Crystal & Space group & Functional & Result \\
\hline
trigonal Ag2SnSTe2 & P3m1, no. 156 & PET-MAD-S 1.6 (machine-learned potential) & unit cell volume (6 atoms) 147.1 Å³ \\
cubic Sc2PdAu & Fm-3m, no. 225 & GGA-PBEsol & unit cell volume 290.9 Å³; number of formula units Z 4 \\
cubic Li3NbSeS3 & I-43m, no. 217 & HSEsol & unit cell volume 1101 Å³; number of formula units Z 8 \\
monoclinic LuCuSe2 & P2_1/c, no. 14 & r2SCAN+rVV10 & unit cell volume 320.3 Å³; number of atoms in the cell 16 \\
orthorhombic YRuB2 & Pnma, no. 62 & r²SCAN & unit cell volume 198.9 Å³; number of formula units Z 4 \\
orthorhombic VMoNbC3 & Imm2, no. 44 & r²SCAN & unit cell volume (12 atoms) 122.5 Å³; volume per atom 10.21 Å³ \\
tetragonal MgCoH2 & P4/mmm, no. 123 & r²SCAN & unit cell volume 33.12 Å³; number of formula units Z 1 \\
orthorhombic Ba2Sc3Rh9 & Immm, no. 71 & r²SCAN & unit cell volume 531.4 Å³; number of atoms in the cell 28; volume per atom 18.98 Å³ \\